We ran DFT-r2SCAN on KGdMo2O8 in P-1 and found that its unit cell volume (24 atoms) is 346.1 Å³ and its volume per atom is 14.42 Å³.
When Th$_{3}$N$_{4}$ in R$\bar{3}$m is calculated with revPBE, the cell volume V (hexagonal axes, Z = 3) is 362.7 Å³.
When Y2ScRh3 in Cmmm is calculated with DFT-r2SCAN, the unit cell volume is 225.7 Å³ and the number of atoms in the cell is 12.
When Y$_{2}$Sc$_{2}$Ge$_{2}$C in I4/mmm is calculated with DFT-r2SCAN, the unit-cell volume is 290.5 Å³, the number of formula units Z is 2 and the volume per atom is 20.75 Å³.
We ran vdW-DF-cx on CsCl-type CsAu in Pm-3m and found that its unit cell volume (2 atoms) is 73.12 Å³ and its volume per atom is 36.56 Å³.
When Zr$_{2}$CS MAX phase is calculated with DFT-r2SCAN, the unit-cell volume (8 atoms) is 124.2 Å³ and the volume per atom is 15.52 Å³.
When LaLuZrGa$_{2}$ in F222 is calculated with PET-OMAD-S (machine-learned potential), the unit-cell volume (Z = 4) is 482.2 Å³.
When FeTe$_{8}$S$_{7}$O$_{32}$ in P1 is calculated with DFT-r2SCAN, the cell volume V (48 atoms) is 732.5 Å³ and the volume per atom is 15.26 Å³.
When HfSi$_{2}$N$_{4}$ in Pm is calculated with PET-MAD-S 1.6 (machine-learned potential), the unit-cell volume (Z = 2) is 168.2 Å³ and the volume per atom is 12.01 Å³.
When BiGaO$_{3}$ in R3c is calculated with r2SCANh, the unit-cell volume (hexagonal axes) is 361.5 Å³ and the number of atoms in the cell is 30.
We ran CHGNet 0.3.0 (machine-learned potential) on K$_{2}$BaMoWO$_{8}$ in R3m and found that its volume of the unit cell (hexagonal axes, Z = 3) is 720.2 Å³.
We ran SevenNet-l3i5 (machine-learned potential) on Hf$_{2}$TaC$_{3}$ in P$\bar{3}$m1 and found that its conventional cell volume is 72.54 Å³ and its number of formula units Z is 1.
We ran DFT-PBE on Ni$_{3}$Al$_{4}$ in C2/m and found that its conventional cell volume is 202.3 Å³ and its number of atoms in the cell is 14.
We ran DFT-r2SCAN on AgCuVO$_{4}$ in I$\bar{4}$ and found that its unit-cell volume (Z = 2) is 192.5 Å³ and its volume per atom is 13.75 Å³.
When HfSnS$_{3}$ in Pnma is calculated with r2SCAN+rVV10, the unit cell volume (Z = 4) is 473.6 Å³.
When AgIn$_{3}$ in P4/mmm is calculated with DFT-r2SCAN, the cell volume is 92.92 Å³, the number of formula units Z is 1 and the volume per atom is 23.23 Å³.